Simulation summary

Ag2Zn4Al in R-3m | DFT (r2SCAN) | σ_abs/V for a small spherical nanoparticle in water at λ = 400–700 nm 6.1 μm²/μm³ | σ_abs/V for a small spherical nanoparticle in water at λ = 700–1350 nm 1.1 μm²/μm³
orthorhombic CuMnVS4 in Imma | DFT (r2SCAN) (remark: without LO-TO splitting) | highest-frequency Γ mode without LO–TO splitting 390 cm^-1
orthorhombic SrPdZn2Sn in Imm2 | DFT (r2SCAN) | enthalpy of formation -0.48 eV per atom
tetragonal Ag5SF4 in I4/m | DFT (r2SCAN) | width of the photon-energy range with hyperbolic dispersion 0.34 eV | mean imaginary part of the interband dielectric function from 800 to 2500 nm 3.5
monoclinic Sr3Si2P4 in C2/c | r2SCAN+rVV10 | constant-volume specific heat (Cv, 298 K) 0.451 kJ/(kg K)
orthorhombic La2CuAsS5 in Cmc21 | r2SCAN shifted to the HSE06 gap | index of refraction along a at a wavelength of 589 nm 4.37 | refractive index n along [010] at λ = 589 nm 4.11 | n (E ∥ c, λ = 589 nm) 4.05
tetragonal LaVO4 in I41/amd, +2.25% biaxial strain in the (001) plane | hybrid DFT (HSE06) | calculated direct band gap 4.713 eV | E_strained − E_unstrained 7.579 meV atom⁻¹ | mean biaxial stress (tension positive) 3.615 GPa
cubic Ta5Ru3 in Im-3m | DFT (r2SCAN) | volume per atom 16.1 Å³/atom